DFT results

With r2SCAN, we obtain for V3Ru5 (space group No. 65) a CIELAB lightness L* of 86, a colour parameter a* of 0.00, a CIE 1976 b* coordinate of -1 and a CIELAB chroma C* of 1.
With r2SCAN, we obtain for Ba2LaAg3O6 (space group P4/mmm) a CIELAB lightness L* of 37, a colour parameter a* of 8, a CIE 1976 b* coordinate of -12 and a CIELAB chroma C* of 14.
Calculations on MgAuSb (space group No. 216) with r2SCAN yield a CIELAB lightness L* of 72, a colour parameter a* of -1, a CIE 1976 b* coordinate of -3 and a CIELAB chroma C* of 3.
With r2SCAN, we obtain for NiV2Se4 (space group No. 12) a CIELAB lightness L* of 66, a colour parameter a* of 4, a CIE 1976 b* coordinate of -1 and a CIELAB chroma C* of 4.
With r2SCAN, we obtain for TaRuZn (space group No. 63) a CIELAB lightness L* of 74, a colour parameter a* of 0.00, a CIE 1976 b* coordinate of -2 and a CIELAB chroma C* of 3.
With r2SCAN, we obtain for Rh3Ir2Pt3 (space group No. 71) a CIELAB lightness L* of 91, a colour parameter a* of 0.00, a CIE 1976 b* coordinate of 2 and a CIELAB chroma C* of 2.
Calculations on Y3Zr2N4 (space group No. 164) with r2SCAN+rVV10 yield a CIELAB lightness L* of 78, a colour parameter a* of -9, a CIE 1976 b* coordinate of 27 and a CIELAB chroma C* of 28.
Calculations on YMgZnIn (space group F-43m) with r2SCAN yield a CIELAB lightness L* of 82, a colour parameter a* of -2, a CIE 1976 b* coordinate of -3 and a CIELAB chroma C* of 4.